First-principles data

formula  space group  method  result
SnInAu3  P21/m, #11  r2SCAN  E_hull 65 meV/atom; cohesive energy 3.29 eV per atom; density of states at the Fermi level 0.35 per eV per atom; bare electronic specific heat coefficient γ 4.10 mJ/(mol K²); density ρ 12.83 g cm⁻³; formation energy with SOC -0.102 eV per atom
SnCuNi6  P-6m2, #187  r2SCAN  E_hull 76 meV/atom; cohesive energy 4.38 eV per atom; density of states at the Fermi level 0.98 per eV per atom; bare electronic specific heat coefficient γ 18.40 mJ/(mol K²); density ρ 9.46 g cm⁻³; formation energy with SOC 0.009 eV per atom
PtFe8Nb3  R3m, #160  r2SCAN  E_hull 51 meV/atom; cohesive energy 5.29 eV per atom; density of states at the Fermi level 0.93 per eV per atom; bare electronic specific heat coefficient γ 26.4 mJ/(mol K²); density ρ 9.55 g cm⁻³; formation energy with SOC -0.102 eV per atom
Pu4Cs3Cl12  Im-3, #204  r2SCAN+U  E_hull 0.0 meV/atom; density of states at the Fermi level 0.63 per eV per atom; bare electronic specific heat coefficient γ 28.3 mJ/(mol K²); density ρ 4.25 g cm⁻³; Fermi-level DOS including spin-orbit effects 0.82 per eV per atom
Pt5Sc6  Immm, #71  r2SCAN  E_hull 26 meV/atom; cohesive energy 6.00 eV per atom; density of states at the Fermi level 0.54 per eV per atom; bare electronic specific heat coefficient γ 14.1 mJ/(mol K²); density ρ 9.98 g cm⁻³; formation energy with SOC -1.203 eV per atom
Al3PtZr3Ge2  P-62m, #189  r2SCAN  E_hull 82 meV/atom; cohesive energy 5.40 eV per atom; density of states at the Fermi level 0.63 per eV per atom; bare electronic specific heat coefficient γ 13.32 mJ/(mol K²); density ρ 7.29 g cm⁻³; formation energy with SOC -0.815 eV per atom
Mo5N6  P63/mcm, #193  r2SCAN  E_hull 0.0 meV/atom; cohesive energy 5.77 eV per atom; density of states at the Fermi level 0.08 per eV per atom; bare electronic specific heat coefficient γ 2.2 mJ/(mol K²); density ρ 8.17 g cm⁻³
γ-NiZrH3  -  r2SCAN  E_hull 0.0 meV/atom; cohesive energy 3.95 eV per atom; density of states at the Fermi level 0.25 per eV per atom; bare electronic specific heat coefficient γ 2.90 mJ/(mol K²); density ρ 6.45 g cm⁻³
Cr5Rh6Sb  C2/m  r2SCAN  E_hull 0.0 meV/atom; cohesive energy 4.62 eV per atom; density of states at the Fermi level 0.73 per eV per atom; bare electronic specific heat coefficient γ 20.8 mJ/(mol K²); density ρ 9.77 g cm⁻³; formation energy with SOC -0.226 eV per atom
Zr5Al  P-62m  r2SCAN  E_hull 67 meV/atom; cohesive energy 5.48 eV per atom; density of states at the Fermi level 0.71 per eV per atom; bare electronic specific heat coefficient γ 10.08 mJ/(mol K²); density ρ 6.05 g cm⁻³
CuPdSr  Imma, #74  r2SCAN  E_hull 45 meV/atom; cohesive energy 3.62 eV per atom; density of states at the Fermi level 0.25 per eV per atom; bare electronic specific heat coefficient γ 1.80 mJ/(mol K²); density ρ 7.35 g cm⁻³
Al2Au2Y  I4/mmm, #139  r2SCAN  E_hull 11 meV/atom; cohesive energy 4.41 eV per atom; density of states at the Fermi level 0.43 per eV per atom; bare electronic specific heat coefficient γ 5.10 mJ/(mol K²); density ρ 9.07 g cm⁻³; formation energy with SOC -0.818 eV per atom